Mg2Zr (Cmcm) | DFT (r2SCAN) | energy above the convex hull: 71 meV atom⁻¹ | energy of cohesion: 2.98 eV/atom | electronic DOS g(EF): 0.66 per eV per atom | γ_band: 4.68 mJ/(mol K²) | theoretical density: 3.43 g/cm³
Sc9Mo8Re3Ge4Si12 (Pm), element: Ge | a learned potential, harmonic, at constant volume, on a structure that the potential relaxed and DFT didn't | harmonic heat capacity at 298 K by a learned potential: 785 J/(mol K)
LiCa2SiN3 (P21/c) | DFT (r2SCAN) | heat capacity at constant volume (50 K): 13.3 J/(mol K) | heat capacity at constant volume (100 K): 45.5 J/(mol K) | heat capacity at constant volume (200 K): 97.3 J/(mol K) | heat capacity at constant volume (298 K): 126.0 J/(mol K) | heat capacity at constant volume (600 K): 158.9 J/(mol K) | heat capacity at constant volume (1000 K): 168.7 J/(mol K)
AgAsSeS (Pm) | DFT (r2SCAN) | 50 K vibrational entropy: 34.4 J/(mol K) | 100 K vibrational entropy: 76.0 J/(mol K) | 200 K vibrational entropy: 133.2 J/(mol K) | 298 K vibrational entropy: 170.4 J/(mol K) | 600 K vibrational entropy: 238.4 J/(mol K) | 1000 K vibrational entropy: 288.8 J/(mol K)